Computed values

K₄Nb₂O₇ (space group C2/m, No. 12) was studied in HSE06 hybrid DFT, where its calculated E_g equals 5.53 eV. CuPN₂ (space group I4̄2d, No. 122) was studied in HSE06 hybrid DFT, where its calculated E_g equals 3.24 eV. Within HSE06 hybrid DFT, K₂PbCeS₄ (space group P2/m, No. 10) is found to have a calculated E_g of 1.37 eV. CaZrSb₂ (space group R3̄m, No. 166) was studied in HSE06 hybrid DFT, where its calculated E_g equals 0.00 eV.